formula; symmetry; system; method; density of states within about 0.4 eV of the Fermi level [states/eV per atom]
Ba₂SrInO (barium strontium indium oxide); #123; Y incorporated on the Ba sublattice (YBa), 1-in-12 replacement; mBEEF; 0.592